Simulation summary

1. SrIrGa₃Al in Pmma: r2SCAN meta-GGA imaginary part of the interband dielectric function at 3 eV 16, imaginary part of the interband dielectric function at 5 eV 8.5
2. CaTaRh in P4/nmm: r2SCAN meta-GGA imaginary part of the interband dielectric function at 3 eV 11, imaginary part of the interband dielectric function at 5 eV 8.0
3. Sc4Ni2PdAg in R-3m: r2SCAN meta-GGA imaginary part of the interband dielectric function at 3 eV 9.3, imaginary part of the interband dielectric function at 5 eV 9.5
4. YBiPdSe₃ in Cmcm: r2SCAN+rVV10 imaginary part of the interband dielectric function at 0.5 eV 0.10, imaginary part of the interband dielectric function at 0.75 eV 1.0, imaginary part of the interband dielectric function at 1 eV 3.1, imaginary part of the interband dielectric function at 1.25 eV 6.1, imaginary part of the interband dielectric function at 1.5 eV 10, imaginary part of the interband dielectric function at 2 eV 15
5. ZrTi₄Ir₅ in P4/mmm: r2SCAN meta-GGA imaginary part of the interband dielectric function at 3 eV 23, imaginary part of the interband dielectric function at 5 eV 15
6. MgZrSn in Pnma: r2SCAN meta-GGA imaginary part of the interband dielectric function at 0.5 eV 47, imaginary part of the interband dielectric function at 0.75 eV 31, imaginary part of the interband dielectric function at 1 eV 28, imaginary part of the interband dielectric function at 1.25 eV 27, imaginary part of the interband dielectric function at 1.5 eV 23, imaginary part of the interband dielectric function at 2 eV 17
7. Mg5Pd2In5 in C2/m: r2SCAN meta-GGA imaginary part of the interband dielectric function at 0.5 eV 106, imaginary part of the interband dielectric function at 0.75 eV 63, imaginary part of the interband dielectric function at 1 eV 51, imaginary part of the interband dielectric function at 1.25 eV 38, imaginary part of the interband dielectric function at 1.5 eV 30, imaginary part of the interband dielectric function at 2 eV 18
8. cubic Laves phase LuAl₂ in Fd-3m: r2SCAN meta-GGA imaginary part of the interband dielectric function at 3 eV 14, imaginary part of the interband dielectric function at 5 eV 7.8
9. CaPdAu₃ in Cmcm: r2SCAN meta-GGA imaginary part of the interband dielectric function at 3 eV 8.8, imaginary part of the interband dielectric function at 5 eV 5.0
10. Mg₂TiRh₃ in P4/mmm: r2SCAN meta-GGA imaginary part of the interband dielectric function at 0.5 eV 56, imaginary part of the interband dielectric function at 0.75 eV 49, imaginary part of the interband dielectric function at 1 eV 39, imaginary part of the interband dielectric function at 1.25 eV 28, imaginary part of the interband dielectric function at 1.5 eV 23, imaginary part of the interband dielectric function at 2 eV 15
11. Ba₂Ni₂Ga in C2/c: r2SCAN meta-GGA imaginary part of the interband dielectric function at 3 eV 9.2, imaginary part of the interband dielectric function at 5 eV 4.4
12. MgCu2-type ZrV₂: r2SCAN meta-GGA imaginary part of the interband dielectric function at 3 eV 17, imaginary part of the interband dielectric function at 5 eV 9.5
13. CrRuRhSi in F-43m: r2SCAN meta-GGA imaginary part of the interband dielectric function at 0.5 eV 35, imaginary part of the interband dielectric function at 0.75 eV 17, imaginary part of the interband dielectric function at 1 eV 18, imaginary part of the interband dielectric function at 1.25 eV 18, imaginary part of the interband dielectric function at 1.5 eV 28, imaginary part of the interband dielectric function at 2 eV 28
14. CaSc₂Pt₂ in I4/mmm: r2SCAN meta-GGA imaginary part of the interband dielectric function at 3 eV 6.1, imaginary part of the interband dielectric function at 5 eV 7.8
15. RuRhPt₂ in P4mm: r2SCAN meta-GGA imaginary part of the interband dielectric function at 0.5 eV 265, imaginary part of the interband dielectric function at 0.75 eV 153, imaginary part of the interband dielectric function at 1 eV 102, imaginary part of the interband dielectric function at 1.25 eV 69, imaginary part of the interband dielectric function at 1.5 eV 45, imaginary part of the interband dielectric function at 2 eV 28
16. Ta₃Mo in Immm: r2SCAN meta-GGA imaginary part of the interband dielectric function at 3 eV 19, imaginary part of the interband dielectric function at 5 eV 16
17. Ni₃Ga in I4/mmm: r2SCAN meta-GGA imaginary part of the interband dielectric function at 3 eV 8.4, imaginary part of the interband dielectric function at 5 eV 8.0
18. Ba₂RhPtBi₄ in Amm2: r2SCAN+rVV10 imaginary part of the interband dielectric function at 3 eV 9.5, imaginary part of the interband dielectric function at 5 eV 8.3
19. Ti (titanium) in R-3m: r2SCAN meta-GGA imaginary part of the interband dielectric function at 3 eV 16, imaginary part of the interband dielectric function at 5 eV 5.1
20. BaRh₂Si₂ in I4/mmm: r2SCAN meta-GGA imaginary part of the interband dielectric function at 0.5 eV 25, imaginary part of the interband dielectric function at 0.75 eV 26, imaginary part of the interband dielectric function at 1 eV 19, imaginary part of the interband dielectric function at 1.25 eV 19, imaginary part of the interband dielectric function at 1.5 eV 22, imaginary part of the interband dielectric function at 2 eV 12
21. La₂IrZnIn in P2₁/m: r2SCAN meta-GGA imaginary part of the interband dielectric function at 3 eV 12, imaginary part of the interband dielectric function at 5 eV 8.2
22. Ba₂Pd₂Sn in C2/c: r2SCAN meta-GGA imaginary part of the interband dielectric function at 0.5 eV 51, imaginary part of the interband dielectric function at 0.75 eV 31, imaginary part of the interband dielectric function at 1 eV 24, imaginary part of the interband dielectric function at 1.25 eV 22, imaginary part of the interband dielectric function at 1.5 eV 19, imaginary part of the interband dielectric function at 2 eV 14
23. CuZnS₂ in R3m: r2SCAN meta-GGA imaginary part of the interband dielectric function at 3 eV 0.75, imaginary part of the interband dielectric function at 5 eV 2.5
24. SrCu9Ge4 in I4/mcm: r2SCAN meta-GGA imaginary part of the interband dielectric function at 0.5 eV 36, imaginary part of the interband dielectric function at 0.75 eV 44, imaginary part of the interband dielectric function at 1 eV 51, imaginary part of the interband dielectric function at 1.25 eV 48, imaginary part of the interband dielectric function at 1.5 eV 37, imaginary part of the interband dielectric function at 2 eV 30